1. MoSi2-type OsAl2: DFT-PBEsol average linear CTE at room temperature 7.172 10⁻⁶/K, Grüneisen γ(300 K) 1.688, C_p at room temperature 65.01 J/(mol K), S(298.15 K) 69.06 J/(mol K)
2. Mo (Im-3m), at 7.5 GPa: DFT-PBE average linear CTE at room temperature 4.635 10⁻⁶/K, Grüneisen γ(300 K) 1.595, C_p at room temperature 23.75 J/(mol K), S(298.15 K) 28.50 J/(mol K) [expt.: Mo (Im-3m) at ambient pressure: standard entropy = 6.83 cal/(mol K) (298 K, low-temperature calorimetry); Mo (bcc, Im-3m) at ambient pressure: linear thermal expansion coefficient = 4.9 10⁻⁶/K, Grüneisen parameter = 1.66, heat capacity = 24 J/(mol K) (293 K)]
3. tetragonal TiCl2F (No. 131): a learned potential, harmonic, on a structure that the potential relaxed and DFT didn't first phononic band gap edge ratio from a machine-learned interatomic potential (upper/lower, 1 when there is no gap) 1.23, zero-point vibrational energy (ZPVE) from a machine-learning interatomic potential 43.3 meV per atom, S_vib (298 K, MLIP) 116.4 J/(mol K)
4. NbWMo2 (Fm-3m): PET-OMAD-S (machine-learned potential) lowest zone-center optical phonon frequency (negative if imaginary) 179.9 1/cm, average linear CTE at room temperature 5.249 10⁻⁶/K, Grüneisen γ(300 K) 1.576, C_p at room temperature 93.80 J/(mol K), S(298.15 K) 118.84 J/(mol K)
5. tetragonal CsNaTe (No. 129), element: Na: r2SCAN+rVV10, harmonic, at constant volume isochoric heat capacity at 298 K from r2SCAN harmonic lattice dynamics 73.2 J/(mol K)
6. LaCu2In (Fm-3m): PBEsol, harmonic upper bound over lower bound of the lowest phononic bandgap from DFT-PBEsol (taken as 1 without a gap) 1.21, zero-point vibrational energy calculated with PBEsol 18.7 meV per atom, harmonic lattice entropy at 298 K from PBEsol phonons 181.6 J/(mol K), constant-volume heat capacity at 298 K (PBEsol, harmonic approximation) 97.6 J/(mol K)
7. trigonal SrCdBiH (No. 156), element: Sr: PBEsol, harmonic, at constant volume constant-volume heat capacity at 298 K (PBEsol, harmonic approximation) 84.4 J/(mol K)
8. rhombohedral distrontium nitride (Sr2N) (No. 166): PET-OMAD-S (machine-learned potential) lowest zone-center optical phonon frequency (negative if imaginary) 104.8 1/cm, average linear CTE at room temperature 29.86 10⁻⁶/K, Grüneisen γ(300 K) 0.563, C_p at room temperature 70.65 J/(mol K), S(298.15 K) 102.30 J/(mol K)
9. rhombohedral CoMnO3 (No. 148): a learned potential, quasi-harmonic to first order, at constant pressure, on a structure that the potential relaxed and DFT didn't molar heat capacity C_p at room temperature using a machine-learning force field 93.0 J/(mol K)
10. hexagonal KAgSe (No. 187), element: K: PBEsol, harmonic upper bound over lower bound of the lowest phononic bandgap from DFT-PBEsol (taken as 1 without a gap) 1.13, zero-point vibrational energy calculated with PBEsol 19.2 meV per atom, harmonic lattice entropy at 298 K from PBEsol phonons 136.2 J/(mol K), mean vibration frequency ⟨ω⟩ of potassium atoms with the PBEsol functional 102 1/cm, average force constant of the K atoms from DFT-PBEsol 25 N/m, PBEsol rms displacement of K along one axis at 0 K 0.067 angstrom
11. cubic SrNdBi6 (No. 225): PET-OMat, quasi-harmonic to first order, at constant pressure (on a structure that the potential relaxed and DFT didn't) molar heat capacity C_p at room temperature using a machine-learning force field 218.4 J/(mol K)
12. cubic LaIn3 (No. 221): PET-OMAD-S (machine-learned potential) lowest zone-center optical phonon frequency (negative if imaginary) 72.28 1/cm, average linear CTE at room temperature 19.75 10⁻⁶/K, Grüneisen γ(300 K) 2.195, C_p at room temperature 101.96 J/(mol K), S(298.15 K) 192.00 J/(mol K)